crystal  space group  system  theory  result
GaLaOS2  Pca21  -  r2SCAN  isochoric heat capacity (50 K) 27.0 J/(mol K); isochoric heat capacity (100 K) 61.0 J/(mol K); isochoric heat capacity (200 K) 96.5 J/(mol K); isochoric heat capacity (298 K) 110.0 J/(mol K); isochoric heat capacity (600 K) 120.5 J/(mol K); isochoric heat capacity (1000 K) 123.0 J/(mol K)
Cu3Pb3Sr3O8Cl  Pm  -  r²SCAN+rVV10  energy above hull 24 meV/atom; cohesive energy 4.63 eV/atom; states at Fermi level 0.06 per eV per atom; unenhanced Sommerfeld coefficient 2.5 mJ/(mol K²); density 7.17 g/cm³; formation energy with spin-orbit coupling -1.723 eV/atom
intermetallic Mg2PtAg  P4/mmm  -  PET-OMAD-S (machine-learned potential)  lowest optical phonon at the zone centre (negative if imaginary) 81.54 cm⁻¹; mean linear thermal expansion coefficient at 300 K 17.72 10⁻⁶/K; mean Grüneisen parameter at 300 K 1.960; heat capacity at constant pressure at 300 K 96.08 J/(mol K); entropy at 298.15 K 139.88 J/(mol K)
CaAgP  P-62m  -  r2SCAN  energy above hull 0.0 meV/atom; cohesive energy 3.66 eV/atom; states at Fermi level 0.002 per eV per atom; unenhanced Sommerfeld coefficient 0.018 mJ/(mol K²); density 4.98 g/cm³
Mn2Pd3Sn  C2/m  -  r2SCAN  energy above hull 25 meV/atom; cohesive energy 4.18 eV/atom; states at Fermi level 0.31 per eV per atom; unenhanced Sommerfeld coefficient 4.38 mJ/(mol K²); density 9.56 g/cm³; formation energy with spin-orbit coupling -0.504 eV/atom
Ni2AsSe2  -  sheet, two layers, turned 180°, Se over Se  PBEsol+DMFT  electronic heat capacity coefficient γ 6.625 mJ/(mol K²)
intermetallic PdNiCu2  R-3m  -  PBEsol+DMFT  electronic heat capacity coefficient γ 11.972 mJ/(mol K²)
yttrium cobalt sulfide (Y6CoS5)  C2/m  -  r2SCAN  energy above hull 0.0 meV/atom; cohesive energy 5.60 eV/atom; states at Fermi level 0.32 per eV per atom; unenhanced Sommerfeld coefficient 9.1 mJ/(mol K²); density 4.80 g/cm³
strontium niobium oxide (Sr2NbO4)  I4/mmm  at 20 GPa  PBEsol+DMFT  electronic heat capacity coefficient γ 10.976 mJ/(mol K²)
intermetallic Fe4Pd5Pt  P4/mmm  -  r2SCAN  energy above hull 71 meV/atom; cohesive energy 4.61 eV/atom; states at Fermi level 0.67 per eV per atom; unenhanced Sommerfeld coefficient 15.7 mJ/(mol K²); density 11.28 g/cm³; formation energy with spin-orbit coupling -0.120 eV/atom
intermetallic TiVFe  Cmcm  -  r2SCAN  energy above hull 74 meV/atom; cohesive energy 4.75 eV/atom; states at Fermi level 0.59 per eV per atom; unenhanced Sommerfeld coefficient 4.17 mJ/(mol K²); density 6.40 g/cm³
Sc3Ge2  R-3  -  r2SCAN  energy above hull 76 meV/atom; cohesive energy 4.82 eV/atom; states at Fermi level 0.58 per eV per atom; unenhanced Sommerfeld coefficient 6.85 mJ/(mol K²); density 4.45 g/cm³
CrTeI  Pmmn  -  r²SCAN+rVV10  energy above hull 15 meV/atom; cohesive energy 3.10 eV/atom; states at Fermi level 0.15 per eV per atom; unenhanced Sommerfeld coefficient 1.08 mJ/(mol K²); density 5.64 g/cm³; formation energy with spin-orbit coupling -0.521 eV/atom
ZnLaAsSe  R-3m  -  r²SCAN+rVV10  isochoric heat capacity (50 K) 41.2 J/(mol K); isochoric heat capacity (100 K) 74.4 J/(mol K); isochoric heat capacity (200 K) 92.0 J/(mol K); isochoric heat capacity (298 K) 96.4 J/(mol K); isochoric heat capacity (600 K) 98.8 J/(mol K); isochoric heat capacity (1000 K) 99.6 J/(mol K)
intermetallic Cu6AuAl  P-6m2  -  r2SCAN  energy above hull 25 meV/atom; cohesive energy 3.90 eV/atom; states at Fermi level 0.26 per eV per atom; unenhanced Sommerfeld coefficient 4.88 mJ/(mol K²); density 9.96 g/cm³; formation energy with spin-orbit coupling -0.105 eV/atom
intermetallic Hf4IrCu  P4/mmm  -  r2SCAN  energy above hull 58 meV/atom; cohesive energy 6.50 eV/atom; states at Fermi level 0.47 per eV per atom; unenhanced Sommerfeld coefficient 6.66 mJ/(mol K²); density 14.34 g/cm³; formation energy with spin-orbit coupling -0.427 eV/atom
scandium uranium zirconium nitride (ScUZr2N4)  P2/m  -  r2SCAN  energy above hull 40 meV/atom; cohesive energy 6.91 eV/atom; states at Fermi level 0.28 per eV per atom; unenhanced Sommerfeld coefficient 5.36 mJ/(mol K²); density 8.63 g/cm³; formation energy with spin-orbit coupling -1.920 eV/atom
Ba7Cl2F12  P-6  -  r2SCAN  vibrational entropy (50 K) 76 J/(mol K); vibrational entropy (100 K) 237 J/(mol K); vibrational entropy (200 K) 512 J/(mol K); vibrational entropy (298 K) 701 J/(mol K); vibrational entropy (600 K) 1054 J/(mol K); vibrational entropy (1000 K) 1319 J/(mol K)
intermetallic Zr2TaMo3  R-3m  -  r2SCAN  energy above hull 0.0 meV/atom; cohesive energy 6.17 eV/atom; states at Fermi level 0.60 per eV per atom; unenhanced Sommerfeld coefficient 8.52 mJ/(mol K²); density 9.62 g/cm³; formation energy with spin-orbit coupling -0.136 eV/atom
Tl2TeI2Cl4  I4/m  -  r²SCAN+rVV10  vibrational entropy (50 K) 121.5 J/(mol K); vibrational entropy (100 K) 233.1 J/(mol K); vibrational entropy (200 K) 371.7 J/(mol K); vibrational entropy (298 K) 457.2 J/(mol K); vibrational entropy (600 K) 612.0 J/(mol K); vibrational entropy (1000 K) 726.3 J/(mol K)
Sr3VSb3  C2/m  -  PET-OMat, harmonic, on a structure that the potential relaxed and DFT didn't  ratio of the lowest phonon gap's upper edge to its lower (1 if there is no gap) by a learned potential 1.45; zero-point energy by a learned potential 19.4 meV per atom; vibrational entropy at 298 K by a learned potential 327.6 J/(mol K)
MgZrO3 (magnesium zirconium trioxide)  R-3  -  r2SCAN  vibrational entropy (50 K) 3.0 J/(mol K); vibrational entropy (100 K) 15.0 J/(mol K); vibrational entropy (200 K) 51.0 J/(mol K); vibrational entropy (298 K) 85.0 J/(mol K); vibrational entropy (600 K) 160.0 J/(mol K); vibrational entropy (1000 K) 220.5 J/(mol K)
cesium americium telluride (CsAmTe2)  R-3m  -  r²SCAN+rVV10  energy above hull 12 meV/atom; cohesive energy 3.54 eV/atom; states at Fermi level 0.76 per eV per atom; unenhanced Sommerfeld coefficient 7.20 mJ/(mol K²); density 6.41 g/cm³; formation energy with spin-orbit coupling -1.457 eV/atom
intermetallic Mg6MnRh5  Cmmm  -  r2SCAN  energy above hull 13 meV/atom; cohesive energy 3.83 eV/atom; states at Fermi level 0.33 per eV per atom; unenhanced Sommerfeld coefficient 9.4 mJ/(mol K²); density 6.53 g/cm³